r2SCAN gives La4Ag2O [I4/mmm] a heat of formation of -1.0 eV atom⁻¹.
PET-OMATPES (a learned potential that was trained on r2SCAN), at its own relaxed structure and not DFT's predicts that Heusler Ru2MnSi [Fm-3m] has a heat of formation of -0.6 eV atom⁻¹.
r2SCAN predicts that Sc3Au2Al4 [C2/m] has a heat of formation of -0.7 eV atom⁻¹.
r2SCAN gives La3LuPt4Sn2 [Amm2] a heat of formation of -1.2 eV atom⁻¹.
r2SCAN+rVV10 gives Ba3Sn2As4 [P2_1/c] a heat of formation of -1.0 eV atom⁻¹.
r2SCAN predicts that Mg2HfZr2 [I4/mmm] has a heat of formation of 0.0 eV atom⁻¹.
r2SCAN gives Hf3AlC [Cmcm] a heat of formation of -0.7 eV atom⁻¹.
r2SCAN predicts that Ba6SrHf(BO3)6 [R-3] has a heat of formation of -3.1 eV atom⁻¹.